First-principles data

Cu2ZnIn2S5 (Cm), self-trapped electron
functional: r2SCAN
remark: no self-trapped carrier was found
self-trapping energy: 0.00 eV